Simulation summary

crystal; space group; functional; result
Nb5Ni4P4; I4/m; r²SCAN; "unit-cell volume (26 atoms) 346.3 Å³; volume per atom 13.32 Å³"
Ag2MgTe2; P-3m1; r2SCAN+rVV10; "unit cell volume 124.2 Å³; number of formula units Z 1; volume per atom 24.84 Å³"
MgIn2GeO6; R3; r2SCAN+U; unit cell volume (hexagonal axes, Z = 3) 334.8 Å³
MgAlSiN3; P21; HSEsol; "unit cell volume (Z = 2) 124.5 Å³; volume per atom 10.37 Å³"